At the HSE06 level, Na<sub>3</sub>TiV<sub>2</sub>Te<sub>6</sub> (C2/m, monoclinic) shows a theoretical minimum vertical gap between the valence and conduction bands of 0.61 eV.
According to HSE06, MgO (using the r²SCAN-relaxed structure) has a theoretical minimum vertical gap between the valence and conduction bands of 6.54 eV. As measured, it has a band gap of 7.8 eV (rock-salt, approximate).
According to HSE06, Li<sub>2</sub>BiIO<sub>6</sub> (R-3, rhombohedral) has a theoretical minimum vertical gap between the valence and conduction bands of 3.61 eV, a theoretical band gap including spin-orbit coupling of 3.00 eV and a theoretical lowest direct bandgap including spin-orbit interaction of 3.40 eV.
At the HSE06 level, NpSnBr<sub>6</sub> (C2/m, monoclinic) shows a theoretical minimum vertical gap between the valence and conduction bands of 1.90 eV.
At the HSE06 level, BaSrAlTaO<sub>6</sub> (F-43m, cubic) shows a theoretical minimum vertical gap between the valence and conduction bands of 5.25 eV, a theoretical band gap including spin-orbit coupling of 5.15 eV, a mass density of 7.20 g cm⁻³ and a decomposition energy (negative if stable) of 19 meV per atom.
According to HSE06, GdAt3 (R-3) has a theoretical minimum vertical gap between the valence and conduction bands of 3.43 eV and a theoretical band gap including spin-orbit coupling of 2.18 eV.
At the HSE06 level, KLiYCl<sub>5</sub> (C2/c, monoclinic) shows a theoretical minimum vertical gap between the valence and conduction bands of 6.27 eV and a theoretical band gap including spin-orbit coupling of 6.26 eV.
At the HSEsol level, KBiO<sub>2</sub> (C2/c, monoclinic) shows a theoretical minimum vertical gap between the valence and conduction bands of 2.66 eV, a theoretical band gap including spin-orbit coupling of 2.65 eV, a mass density of 6.25 g cm⁻³ and a decomposition energy (negative if stable) of -41 meV per atom.
At the HSE06 level, C<sub>3</sub>H<sub>13</sub>CaO<sub>11</sub>P (P2<sub>1</sub>, monoclinic) shows a theoretical minimum vertical gap between the valence and conduction bands of 6.90 eV and a theoretical band gap including spin-orbit coupling of 6.69 eV.
According to HSE06, KLaPuBr<sub>6</sub> (P-31c, trigonal) has a theoretical minimum vertical gap between the valence and conduction bands of 1.54 eV.
At the HSE06 level, FrGeCl3 (R3m) shows a theoretical minimum vertical gap between the valence and conduction bands of 2.62 eV, a theoretical band gap including spin-orbit coupling of 2.54 eV and a theoretical lowest direct bandgap including spin-orbit interaction of 2.54 eV.
According to HSE06 with spin-orbit coupling, SrMgF<sub>4</sub> (P2<sub>1</sub>, monoclinic) (using the r²SCAN-relaxed structure) has a theoretical minimum vertical gap between the valence and conduction bands of 9.09 eV.
At the HSE06 level, Na6CdCl8 (Fm-3m) shows a theoretical minimum vertical gap between the valence and conduction bands of 5.60 eV.
At the HSE06 level, MgCdTe2 (Pmc21) shows a theoretical minimum vertical gap between the valence and conduction bands of 2.42 eV, a theoretical band gap including spin-orbit coupling of 2.13 eV and a theoretical lowest direct bandgap including spin-orbit interaction of 2.13 eV.
According to HSE06, Pb2PoI2 (R-3m) has a theoretical minimum vertical gap between the valence and conduction bands of 1.71 eV, a theoretical band gap including spin-orbit coupling of 0.53 eV and a theoretical lowest direct bandgap including spin-orbit interaction of 0.53 eV.
According to HSE06, Ba<sub>4</sub>Ti<sub>2</sub>IrO<sub>10</sub> (Cmce, orthorhombic) has a theoretical minimum vertical gap between the valence and conduction bands of 1.59 eV.